Within r2SCAN meta-GGA, Ti(SeO3)2 (P2_1/c) is found to have a G of 26.2 GPa, an E-modulus of 66.4 GPa, a ν of 0.27, a mass per unit volume of 3.94 g/cm^3, a hydrostatic bulk modulus of 37.6 GPa and an A^U of 4.7.